With r2SCAN+D4, we obtain for GeAsS [C2/m] a cell volume V of 291.2 Å³ and a number of formula units Z of 4.
With DFT-PBEsol, we obtain for half-Heusler LuPdBi a cell volume V of 282.0 Å³, a number of formula units Z of 4 and a volume per atom of 23.50 Å³.
Calculations on GeSiCSn [P3m1] with DFT-PBE yield a cell volume V of 76.03 Å³ and a number of formula units Z of 1.
With r2SCAN+D4, we obtain for LuPtAs [F-43m] a cell volume V of 242.4 Å³ and a number of atoms in the cell of 12.
Calculations on LiCaSb [Pnma] with r2SCAN+rVV10 yield a cell volume V of 290.8 Å³ and a number of formula units Z of 4.
Calculations on TiSi2O6 [C2] with DFT-PBEsol yield a cell volume V (Z = 2) of 265.4 Å³.
Calculations on Mg2In2Se3Te2 [P-3m1] with BEEF-vdW yield a cell volume V (Z = 1) of 274.9 Å³.
Calculations on AgCuTl2S4 [I-42m] with DFT-HSE06 yield a cell volume V (16 atoms) of 382.9 Å³.
With DFT-r2SCAN, we obtain for Y2MgPt2 [P4/mbm] a cell volume V (10 atoms) of 220.5 Å³ and a volume per atom of 22.05 Å³.
Calculations on Sc2Ni3Pt [R-3m] with DFT-HSE06 yield a cell volume V (hexagonal axes) of 259.2 Å³ and a number of formula units Z of 3.
Calculations on BaC6 [R-3m] with DFT-r2SCAN yield a cell volume V (hexagonal axes) of 255.8 Å³ and a number of formula units Z of 3.
Calculations on Ni3TeO6-type ScSbMn2O6 with DFT-HSE06 (remark: not the ground state) yield a cell volume V (hexagonal axes) of 346.6 Å³, a number of formula units Z of 3 and a volume per atom of 11.55 Å³.
With DFT-PBEsol, we obtain for YGa4N5 [I4/m] a cell volume V of 211.1 Å³ and a number of atoms in the cell of 20.
Calculations on FeSi-type RuSi [P213] with CHGNet 0.3.0 (machine-learned potential) yield a cell volume V (Z = 4) of 105.0 Å³ and a volume per atom of 13.13 Å³.
Calculations on CaAu3B [P4mm] with r2SCAN+rVV10 yield a cell volume V of 87.60 Å³ and a number of formula units Z of 1.
Calculations on ilmenite NiTiO3 [R-3] with DFT-r2SCAN yield a cell volume V (hexagonal axes, Z = 6) of 300.0 Å³ and a volume per atom of 10.00 Å³.
Calculations on NiIn3 [P6_3/mmc] with DFT (LDA) yield a cell volume V (8 atoms) of 176.8 Å³.
Calculations on PdS [P63/mmc] with SCAN yield a cell volume V (4 atoms) of 64.94 Å³ and a volume per atom of 16.23 Å³.
Calculations on cuprite Cu2O with PET-OMAD-S (machine-learned potential) yield a cell volume V (Z = 2) of 75.41 Å³.
With r2SCAN+D4, we obtain for P2S3 [P21/m] a cell volume V of 202.6 Å³ and a number of atoms in the cell of 10.
Calculations on SrHfSb2Te2 [P4mm] with PET-OMAD-S+D3(BJ) (machine-learned potential) yield a cell volume V (6 atoms) of 156.9 Å³.
With DFT-r2SCAN, we obtain for YGe2 [I4/mmm] a cell volume V (6 atoms) of 139.6 Å³.
With optB88-vdW, we obtain for CaRh3Ge2 [P6/mmm] a cell volume V (Z = 1) of 106.4 Å³ and a volume per atom of 17.74 Å³.
Calculations on CaSn2O5 [C2/c] with r2SCAN+D3(BJ)-ATM yield a cell volume V (32 atoms) of 443.5 Å³.
Calculations on Pt3Ge2 [Pnma] with DFT-r2SCAN yield a cell volume V of 343.2 Å³ and a number of formula units Z of 4.
With PBE+D3(BJ), we obtain for Hg6SeS2Te3 [P31m] a cell volume V of 376.9 Å³, a number of formula units Z of 1 and a volume per atom of 31.40 Å³.
With DFT-r2SCAN, we obtain for TiCuGa [P-6m2] a cell volume V (Z = 1) of 43.11 Å³.
Calculations on YCoNi4 [P6/mmm] with DFT-r2SCAN yield a cell volume V (Z = 3) of 241.4 Å³.
With DFT-r2SCAN, we obtain for K3FeO2 [P4_12_12] a cell volume V of 532.3 Å³, a number of atoms in the cell of 24 and a volume per atom of 22.18 Å³.
Calculations on Lu6P2SbAs3 [Cm] with PET-OMat-S (machine-learned potential) yield a cell volume V of 559.3 Å³, a number of formula units Z of 2 and a volume per atom of 23.30 Å³.
Calculations on Sn3GeO8 [R-3] with DFT-PBE yield a cell volume V (hexagonal axes) of 392.0 Å³ and a number of formula units Z of 3.
Calculations on AgAlSi2As4 [I-4] with DFT-HSE06 yield a cell volume V of 356.5 Å³ and a number of formula units Z of 2.